Within PBE+U, NaMnGe2O6 (C2/c) is found to have a magnetic moment of 4.0 μB per formula unit.
HgSbTe₃Tl (Cmc2₁, No. 36) was studied in r2SCAN+rVV10, where its magnetic moment equals 0.00 μB per formula unit.
LaCo2As3 (Amm2) was studied in r2SCAN+rVV10, where its magnetic moment equals 0.00 μB per formula unit.
Within DFT (r2SCAN), RbK2CeF8 (I-4m2) is found to have a magnetic moment of 1.00 μB per formula unit.
Fe₆NPd₁₂ (R3̄m, No. 166) was studied in DFT (r2SCAN), where its magnetic moment equals 23.99 μB per formula unit.
PaSe₄Y (P2/m, No. 10) was studied in r2SCAN+rVV10, where its magnetic moment equals 0.00 μB per formula unit.
cubic Br₃CdCs was studied in DFT (r2SCAN), where its magnetic moment equals 0.00 μB per formula unit.
STeV (P6̄m2, No. 187) was studied in DFT-LDA (remark: another spin order may be lower), where its magnetic moment equals 0.54 μB per formula unit.
Within r2SCAN+rVV10, Pb4OSe3 (P21/m) is found to have a magnetic moment of 0.00 μB per formula unit.
BaCu₄Pr₃ (R3̄m, No. 166) was studied in r2SCAN+rVV10 (remark: 4f moments left out), where its magnetic moment equals 0.00 μB per formula unit.
Within DFT (r2SCAN), Be₇Cu₆ (R3̄m, No. 166) is found to have a magnetic moment of 0.00 μB per formula unit.
Within optB86b-vdW, Bi₂Li₄Te (Fmmm, No. 69) is found to have a magnetic moment of 0.00 μB per formula unit.
F₅H₄K (C222₁, No. 20) was studied in r2SCAN+rVV10, where its magnetic moment equals 0.00 μB per formula unit.
Within DFT (r2SCAN), CdCo2O3 (P21/m) is found to have a magnetic moment of 0.00 μB per formula unit.
F₂Mn₇O₆ (Imm2, No. 44) was studied in r2SCAN+U, where its magnetic moment equals 5.00 μB per formula unit.
Fe2PdPt3Ni2 (Pmmm) was studied in LAK, where its magnetic moment equals 10.26 μB per formula unit.
Within DFT (r2SCAN), V10Ge3Si3 (Fmm2) is found to have a magnetic moment of 0.00 μB per formula unit.
Within r2SCAN+rVV10, BrCrS (F4̄3m, No. 216) is found to have a magnetic moment of 3.0 μB per formula unit.
Au₂CrPd₆ (C2/m, No. 12) was studied in DFT (PBEsol) (remark: not the ground state), where its magnetic moment equals 3.21 μB per formula unit.
CdCl₆In₂ (P312, No. 149) was studied in r2SCAN+rVV10, where its magnetic moment equals 0.00 μB per formula unit.
O₈V₃W (P2/m, No. 10) was studied in DFT (PBE) (remark: another spin order may be lower), where its magnetic moment equals 4.17 μB per formula unit.
GdHfN₂ (R3̄m, No. 166) was studied in DFT (r2SCAN), where its magnetic moment equals 0.00 μB per formula unit.
Cl₆Cs₃Gd (P3̄1c, No. 163) was studied in DFT (PBE), where its magnetic moment equals 7.0 μB per formula unit.
D019 Fe3Ge (P63/mmc) was studied in DFT (PBE), where its magnetic moment equals 6.19 μB per formula unit.